Computed values

C$_{16}$H$_{16}$ (P$\bar{4}$n2); r2SCAN+rVV10 shifted to the HSE06 gap; index of refraction at 589 nm for light polarized perpendicular to the c-axis: 1.79; index of refraction along c at a wavelength of 589 nm: 2.04
AgZr$_{2}$TeO$_{8}$ (C2/m); r2SCAN shifted to the HSE06 gap; refractive index at 589 nm in a direction 15° from the a axis: 2.11; refractive index at 589 nm at 17° to the c axis: 2.42; n (E ∥ b, λ = 589 nm): 4.15
Rb$_{3}$Bi(AsO$_{4}$)$_{2}$ (P$\bar{3}$m1); r2SCAN shifted to the HSE06 gap+SOC; index of refraction at 589 nm for light polarized perpendicular to the c-axis: 1.84; index of refraction along c at a wavelength of 589 nm: 1.87
BiInWO$_{6}$ (P$\bar{3}$1c); r2SCAN shifted to the HSE06 gap; index of refraction at 589 nm for light polarized perpendicular to the c-axis: 2.53; index of refraction along c at a wavelength of 589 nm: 2.51
C$_{14}$H$_{22}$Cl$_{4}$N$_{4}$ (P$\bar{1}$); r2SCAN+rVV10 shifted to the HSE06 gap; refractive index at 589 nm at 48° to the c axis: 1.59; real part of the refractive index at 589 nm with the electric field 47° off the b axis: 1.81; refractive index at 589 nm at 43° to the c axis: 1.83
C$_{7}$H$_{3}$O$_{2}$N$_{2}$Cl (P$\bar{1}$); r2SCAN+rVV10 shifted to the HSE06 gap; refractive index at 589 nm at 35° to the c axis: 1.57; real part of the refractive index at 589 nm with the electric field 9° off the b axis: 1.88; refractive index at 589 nm in a direction 40° from the a axis: 2.19
Tl3AtBr2 (Immm); r2SCAN+rVV10 shifted to the HSE06 gap; index of refraction along a at a wavelength of 589 nm: 2.55; n (E ∥ b, λ = 589 nm): 2.62; index of refraction along c at a wavelength of 589 nm: 2.55
Bi$_{3}$ScS$_{6}$ (R$\bar{3}$); r2SCAN shifted to the HSE06 gap+SOC; index of refraction at 589 nm for light polarized perpendicular to the c-axis: 4.37; index of refraction along c at a wavelength of 589 nm: 3.96
K$_{3}$CdBr$_{5}$ (I4/mcm); r2SCAN+rVV10 shifted to the HSE06 gap; index of refraction at 589 nm for light polarized perpendicular to the c-axis: 1.77; index of refraction along c at a wavelength of 589 nm: 1.79
Mn$_{7}$CrO$_{16}$ (P2/m); r2SCAN+U shifted to the HSE06 gap; refractive index at 589 nm at 16° to the c axis: 2.58; n (E ∥ b, λ = 589 nm): 2.58; refractive index at 589 nm in a direction 16° from the a axis: 2.72
MgAl$_{2}$I$_{8}$ (C2/m); r2SCAN+rVV10 shifted to the HSE06 gap; n (E ∥ b, λ = 589 nm): 2.02; refractive index at 589 nm in a direction 22° from the a axis: 2.08; refractive index at 589 nm at 20° to the c axis: 2.09
BePtF6 (R-3); r2SCAN shifted to the HSE06 gap; index of refraction at 589 nm for light polarized perpendicular to the c-axis: 1.78; index of refraction along c at a wavelength of 589 nm: 1.80
TlBiP$_{2}$Se$_{6}$ (P2$_{1}$/c); r2SCAN+rVV10 shifted to the HSE06 gap; refractive index at 589 nm at 4° to the c axis: 3.64; n (E ∥ b, λ = 589 nm): 3.65; refractive index n for 589 nm light polarised nearly normal to the b–c plane: 3.71
Ag$_{3}$PdF$_{6}$ (P2$_{1}$/c); r2SCAN shifted to the HSE06 gap; refractive index n for 589 nm light polarised almost normal to the a–b plane: 2.61; n (E ∥ b, λ = 589 nm): 3.10; refractive index at 589 nm in a direction 9° from the a axis: 2.93
Li7CrN4 (P42/nmc); r2SCAN shifted to the HSE06 gap; index of refraction at 589 nm for light polarized perpendicular to the c-axis: 2.30; index of refraction along c at a wavelength of 589 nm: 2.33
Rb3La3US8 (R-3m); r2SCAN+rVV10 shifted to the HSE06 gap; index of refraction at 589 nm for light polarized perpendicular to the c-axis: 2.14; index of refraction along c at a wavelength of 589 nm: 1.95